compound, space group, functional, average electron effective mass [m_e]
monoclinic C7H5As, No. 7, optB88-vdW, 2.15
trigonal ordered Mg0.25Zn0.75Se, No. 156, GLLB-SC, 0.14